La$_2$RuRh$_3$Si$_2$P$_2$ (C2) / DFT (r2SCAN) / volume of the conventional unit cell 341.6 Å³ / number of atoms in the cell 20
PbSiAs$_2$ (I-42d) / hybrid DFT (HSE06) / cell volume 399.7 Å³ / number of atoms in the cell 16